Within GLLB-SC, trigonal RhC6N6H3 (space group #162) (+1.2% biaxial strain in the (0001) plane) (remark: doubtful) is found to have a me* of 1.94 m₀.
Within DFT-HSE06, hexagonal AuTi4AsC2 (space group #187) (on the lattice of Ti4AuAsN2) is found to have an electronic DOS in a window of about ±0.2 eV centered on the Fermi energy of 0.521 states/eV per atom.
Within DFT-r2SCAN, orthorhombic PtNi3 (space group #25) is found to have a volume scaling exponent of the magnetic moment of 1.01 and a bulk modulus under hydrostatic loading of 210 GPa.
orthorhombic Al5ZnLa6 (space group #65) was studied in DFT-r2SCAN, where its formation energy per atom equals -0.4 eV atom⁻¹.
Within BLYP, V2Mo13 (space group P-1) is found to have an electronic DOS in a window of about ±0.4 eV centered on the Fermi energy of 0.611 states/eV per atom.
orthorhombic BeYSi2 (space group #63) was studied in r2SCAN+rVV10, where its incompressibility equals 98 GPa.
Within DFT-HSE06, a (100)-oriented surface of monoclinic FePSe (space group #14) (top layer Se, then Fe, from the bulk band edges) is found to have an E_vac − E_VBM of 6.0 eV.
Within DFT-r2SCAN, TaNbW4 (space group C2/m) is found to have a theoretical SOC-corrected band gap of 0.00 eV.
I substituting for Te (site 2 of 3) in Sb4Te3 (space group C2/m) (1 in 18) was studied in rVV10, where its theoretical electronic gap between occupied and empty levels equals 0.000 eV.
C14H8AgN5 (space group C2/c) was studied in r2SCAN+rVV10, where its in-plane conduction-band effective mass equals 1.3 m₀, its electron density-of-states effective mass equals 4.5 m₀, its effective density of states for electrons at room temperature equals 2.4e+20 per cm³, its energy separation between the two lowest conduction bands equals 0.09 eV, its hole effective mass mh* equals 7.1 m₀ and its in-plane hole mass equals 4.8 m₀.
Sc4ZrRh5 (space group P4/mmm) was studied in DFT-r2SCAN, where its elastic stiffness C11 equals 189 GPa, its elastic stiffness C12 equals 107 GPa, its elastic stiffness C13 equals 137 GPa, its elastic stiffness C33 equals 185 GPa, its elastic stiffness C44 equals 55.0 GPa and its elastic stiffness C66 equals 55.8 GPa.
Within r2SCAN+rVV10, trigonal PtBa2 (space group #164) is found to have a density of states at the Fermi energy of 0.44 per eV per atom.
tetragonal FeZnMg6O8 (space group #123) was studied in r2SCAN+U shifted to the HSE06 gap, where its n∞ equals 1.82, its optical permittivity ε_opt equals 3.30, its refractive index at a wavelength of 589 nm equals 1.85, its long-wavelength birefringence equals 0.022, its birefringence at 589 nm equals 0.026 and its νd equals 41.
Within r2SCAN+rVV10 with HSE06 band edges, R-3m KLaTe2(01-12) on P63/mmc SrCuAs(11-20) is found to have a valence band discontinuity ΔEv (positive if higher in KLaTe2) of -1.15 eV and a conduction band discontinuity ΔEc (positive if higher in KLaTe2) of 0.28 eV.
Recoil-free γ-ray resonance absorption by tin-119 in cubic SnZnRuCo (space group #216) was studied in DFT-r2SCAN, where its isomeric shift of Sn referred to CaSnO3 or SnO2 equals 1.24 mm/s, its nuclear quadrupole splitting of Sn equals -0.01 mm/s, its electric field gradient Vzz at Sn equals 0.069 ×10²¹ V/m² and its Sn quadrupolar asymmetry parameter ηQ equals 0.00.
Within optB88-vdW, 1T-niobium(IV) telluride (space group #164) (at 0.5 GPa) is found to have an electronic DOS in a window of about ±0.2 eV centered on the Fermi energy of 0.714 states/eV per atom and a mean Fermi velocity ⟨vF⟩ of 3.991 10⁵ m/s.